formula & symmetry & theory & energy above the ground-state hull [meV per atom] & E_coh per atom [eV per atom] & density of states at the Fermi level [per eV per atom] & Sommerfeld parameter γ from the bare DOS at E_F [mJ/(mol K²)] & mass density [g/cm³] & heat of formation with spin-orbit effects included [eV per atom] \\
\hline
Sn3IrS8 & C2/m & r²SCAN+rVV10 & 35 & 4.04 & 0.40 & 11.3 & 5.29 & -0.486 \\